C12H24Cl2CuN4O18Sr2 in P-1 by r2SCAN+rVV10 => NN Sr–O separation 2.50 angstrom
Y2Ag2Al3 in C2/m by r2SCAN meta-GGA => shortest Al–Al distance 2.66 angstrom, NN Ag–Al separation 2.67 angstrom, NN Y–Ag separation 3.07 angstrom
BaCuCrS3 in Cmcm by r2SCAN meta-GGA => opposite-spin valence band edge below the VBM 0.04 eV, E_CBM(opposite spin) − E_CBM 0.81 eV
TaTe2H in R3m by r2SCAN+D3(BJ) => minimum optical phonon frequency ω_min at the Γ point (imaginary modes negative) 113.0 cm-1
Ti5Rh in P4/mmm by DFT-LDA (remark: doubtful: it includes the strain energy of another functional's geometry) => E_f -0.26 eV per atom
ordered Sr0.25Ca0.75Ge in Cm, -2% uniaxial strain along [100] by PET-OMAD-S (machine-learned potential) => volume per atom 24.8 Å³/atom
Y2Cu5Zn12 in R-3m by r2SCAN meta-GGA => density of electronic states at ε_F 0.36 per eV per atom
Ca2VPt7P3 in I-4m2 by r2SCAN meta-GGA => d ln M/d ln V 0.48, modulus of hydrostatic compression 165 GPa
WRh3 in Pm-3m by DFT (PBEsol) => minimum optical phonon frequency ω_min at the Γ point (imaginary modes negative) 101.0 cm-1, total EPC strength λ 0.400, electronic mean free path ℓ at 300 K 6.672 nm
LaAg2InF8 in P2/m by r2SCAN meta-GGA => per-atom electron population of the occupied Ag(4d) states 10, mean energy of the filled silver 4d states measured from the valence band edge -0.54 eV, per-atom electron population of the occupied La(5d) states 0.9, mean energy of the filled lanthanum 5d states measured from the valence band edge -4.71 eV, per-atom electron population of the occupied La(4f) states 0.2, mean energy of the filled lanthanum 4f states measured from the valence band edge -3.84 eV
NaCd2ScSe3S in Cm by MACE-MPA-0+D3(BJ) (machine-learned potential) (remark: without LO-TO splitting) => highest-frequency Γ mode without LO–TO splitting 329 cm-1
silicon phosphide in P63/mmc by r2SCAN+rVV10 => E_f -0.17 eV per atom [experiment: SiP (Cmc21): formation enthalpy -15 kcal/mol, or -0.325 eV/atom]